Sr₂Pt [#140] | r2SCAN | bulk modulus: 36 GPa
U2Ir2Ga [P4/mbm] | r2SCAN | calculated band gap: 0.00 eV
C5H5BrNO4Re [P-1], at 1 GPa | r²SCAN+D3(BJ) | lowest optical phonon at the zone centre (negative if imaginary): 24.95 cm⁻¹
Ca₂Au₂Al [#15] | r2SCAN | colour CIELAB (L*): 87 | colour CIELAB (a*): 0.00 | colour CIELAB (b*): 2 | colour CIELAB (C*): 2